compound, symmetry, system, functional, remark, result
La2Pt4AgAs3, P-4m2, -, r2SCAN, -, nearest neighbours (Pt–As) 2.42 Å; nearest neighbours (Pt–Ag) 2.63 Å; nearest neighbours (La–Pt) 3.34 Å
CrO3, C2/c, -, r2SCAN+rVV10, -, hole mass (normal to the bc plane) 2.2 m_e; hole mass (along b) 9.6 m_e; hole mass (along c) 19 m_e
C5Ni3Sc4, C2/m, -, r2SCAN, -, mean Bader charge (Sc) 1.67 e; mean Bader charge (Ni) -0.22 e; mean Bader charge (C) -1.20 e
IrMoRu5W, Amm2, -, SevenNet-0 (machine-learned potential), -, formation energy -0.21 eV/atom
Mg2O4Pd, Imma, at 600 K, r2SCAN, -, frequency below which heat is carried in 100 nm grains (50%) 120 cm-1; frequency below which heat is carried in 100 nm grains (90%) 290 cm-1
AlFe2O6, P321, -, r2SCAN, -, density 4.88 g/cm³; energy above competing phases 115 meV/atom; cohesive energy 5.08 eV/atom; states at Fermi level 0.06 per eV per atom
Ag3Ca2Ga4In, P-4m2, -, r2SCAN, -, states at the Fermi level per eV per atom of its element (Ca 3d) 0.37; states at the Fermi level per eV per atom of its element (Ag 4d) 0.076; states at the Fermi level per eV per atom of its element (In 5s) 0.028; states at the Fermi level per eV per atom of its element (In 5p) 0.28; states at the Fermi level per eV per atom of its element (Ga 4s) 0.050; states at the Fermi level per eV per atom of its element (Ga 4p) 0.55
AuCu3Mg4, P4/mmm, -, r2SCAN, -, calculated band gap with spin-orbit coupling 0.00 eV
MoRu2Si4Ti, Pm, -, r2SCAN, -, volume 13.7 Å³/atom
BaSiF6, R-3m, -, HSE06, -, calculated band gap 9.85 eV
Al11LaMnO19, P63mc, -, r2SCAN+U, -, elastic constant (C11) 400 GPa; elastic constant (C12) 167 GPa; elastic constant (C13) 107 GPa; elastic constant (C33) 320 GPa; elastic constant (C44) 102 GPa
CuIn3P2S2 (001), P-4m2, -, the study of adsorption in HSE06 (starting from r2SCAN's structures), -, adsorption energy of CO by HSE06 -0.32 eV
Ni8Sb, I4/mmm, -, r2SCAN, -, reflectance (450 nm) 59 %; reflectance (550 nm) 64 %; reflectance (633 nm) 66 %; reflectance (650 nm) 67 %
In5Sn2, C2/m, +0.5% uniaxial strain along [100], PBEsol, -, "energy relative to the unstrained cell 0.006 meV/atom; uniaxial stress, positive in tension 0.295 GPa"
NpRb3S6Sc2, C2/m, -, r2SCAN+rVV10, -, formation energy -1.98 eV/atom
NNb3Rh, Cmcm, -, r2SCAN, -, formation energy -0.74 eV/atom
RuTe2 (111) with a hexagonal MoTe2 (0001) overlayer, -, -, r2SCAN+rVV10, -, work of separation 0.409 J/m²; shortest distance across 3.53 Å; interface dipole -0.361 eV
La2CoPt3Si4, P-4m2, -, r2SCAN, -, "electrons per atom (filled shells, La 5d) 2.3; band centre from the Fermi level (filled shells, La 5d) -2.92 eV; electrons per atom (filled shells, La 4f) 0.2; band centre from the Fermi level (filled shells, La 4f) -2.17 eV; electrons per atom (filled shells, Co 3d) 7.8; band centre from the Fermi level (filled shells, Co 3d) -2.08 eV"
O3Te, Pnna, -, r2SCAN, -, "electrons per atom (filled shells, Te 5s) 0.7; band centre from the valence band top (filled shells, Te 5s) -9.97 eV; electrons per atom (filled shells, Te 5p) 1.3; band centre from the valence band top (filled shells, Te 5p) -5.45 eV; electrons per atom (filled shells, O 2p) 4.9; band centre from the valence band top (filled shells, O 2p) -2.34 eV"
"β-Ga2O3–β-Al0.25In0.5Ga1.25O3 heterointerface, strained to β-Al0.25In0.25Ga1.5O3 (010)", -, -, a dielectric-dependent hybrid + spin-orbit coupling, this method failed a lab check: barrier for holes, hole barrier from the first layer into the second -0.110 eV
Y6Ru4ZnCd, P4/mmm, -, r2SCAN, -, volume 21.2 Å³/atom
Cu3Ge4MgSr2, P-4m2, -, r2SCAN, -, elastic constant (C11) 115 GPa; elastic constant (C12) 37.2 GPa; elastic constant (C13) 54.3 GPa; elastic constant (C33) 115 GPa; elastic constant (C44) 45.9 GPa; elastic constant (C66) 38.4 GPa
D022 Ni3Ta (100), -, 3.6 Å film, r2SCAN, -, surface energy 2.96 J/m2
BaCuF7Mg, P21/c, -, r2SCAN, -, mean phonon frequency (Ba) 97 cm-1; mean phonon frequency (Cu) 286 cm-1; mean phonon frequency (Mg) 343 cm-1; mean phonon frequency (F) 298 cm-1